Compound & Symmetry & Method & Remark & Result \\
\hline
NaNbMoO$_6$ & R3, #146 & DFT-r2SCAN & - & volume of the unit cell (hexagonal axes, Z = 3) 345.9 Å³ \\
CaLa$_2$Zn & P4/mmm, #123 & rVV10+U & - & volume of the conventional unit cell 132.2 Å³; number of atoms in the cell 4; volume per atom 33.06 Å³ \\
Ge$_5$C$_3$ & P$\bar{4}$3m, #215 & DFT-r2SCAN & - & unit cell volume (8 atoms) 116.1 Å³; volume per atom 14.51 Å³ \\
Ni$_3$Fe$_2$Co$_2$ & Imm2, #44 & DFT-PBEsol & - & volume of the unit cell 148.6 Å³; number of formula units Z 2 \\
HgMg2S2Se & Cm & DFT-PBEsol & - & cell volume (12 atoms) 295.3 Å³ \\
neodymium ditelluride & P4/nmm, #129 & RPBE & - & unit cell volume 192.6 Å³; number of atoms in the cell 6; volume per atom 32.10 Å³ \\
low quartz (silica) & - & PET-OMat-S (machine-learned potential) & - & unit cell volume (Z = 3) 119.6 Å³; volume per atom 13.29 Å³ \\
thallium antimony sulfide & P2$_1$/c, #14 & DFT-r2SCAN & - & cell volume V 474.4 Å³; number of formula units Z 4 \\
TlAl$_2$CSb & P4mm, #99 & DFT (LDA) & - & volume of the unit cell (Z = 1) 105.6 Å³ \\
TaTi$_2$ & Fd$\bar{3}$m, #227 & optB88-vdW & - & cell volume V (Z = 8) 413.3 Å³ \\
Ba$_5$CaTe$_6$ & C2/m, #12 & r2SCAN+rVV10 & - & unit-cell volume (Z = 2) 990.7 Å³ \\
PdIn$_2$ & I4/mcm, #140 & HSE12s & - & unit cell volume 247.3 Å³; number of formula units Z 4 \\
Mg$_2$Mn$_3$O$_8$ & C2/m, #12 & r2SCAN+U & - & cell volume 263.1 Å³; number of formula units Z 2 \\
ordered In$_{0.8}$Al$_{0.2}$P$_{0.6}$Sb$_{0.4}$ & Imm2, #44 & DFT-PBEsol & - & cell volume (20 atoms) 553.2 Å³ \\
Cs5Au3Sn2 & P-4 & DFT-r2SCAN & - & cell volume (20 atoms) 970.0 Å³ \\
Rb2TeO3 & P321 & r2SCAN+D3(BJ) & - & unit cell volume (12 atoms) 268.7 Å³ \\
MgAuBi & F$\bar{4}$3m, #216 & DFT-r2SCAN & - & unit cell volume 293.4 Å³; number of atoms in the cell 12; volume per atom 24.45 Å³ \\
BaRuO4 & P21/c & DFT-r2SCAN & - & volume of the unit cell 413.8 Å³; number of formula units Z 4 \\
Cd$_2$AsCl & P3m1, #156 & RPBE & doubtful: it relaxed to a cell whose proportions differ from the given one's by over 8% & unit cell volume (4 atoms) 141.7 Å³ \\
Cs$_2$Pd$_3$Bi$_7$ & P6mm, #183 & DFT-r2SCAN & - & unit-cell volume 433.3 Å³; number of atoms in the cell 12 \\
Sc3Pd2Cu & P4/mmm & r2SCAN+rVV10 & - & volume of the unit cell (Z = 1) 104.3 Å³ \\
K2Na2OSe & P4mm & DFT-r2SCAN & - & unit cell volume 134.3 Å³; number of formula units Z 1 \\
Zr$_3$HfCN$_3$ & P4/mmm, #123 & MACE-MPA-0 (machine-learned potential) & - & volume of the unit cell (Z = 1) 97.69 Å³ \\
ZnAl$_2$ZrN$_4$ & Pm, #6 & DFT-r2SCAN & - & volume of the unit cell (8 atoms) 95.98 Å³ \\